First-principles data

Calculations on orthorhombic Ni1 Sc1 Si1 (Pnma, #62) with r2SCAN meta-GGA yield a defect-free London length λL calculated with r2SCAN, including the spin-orbit correction if any of 68 nm, a ξ0 (clean limit, r2SCAN + any SOC correction) of 2712 nm, a λ⟨ω²⟩ (r2SCAN, with any SOC correction) of 202 meV² and an ω_log of 19.9 meV.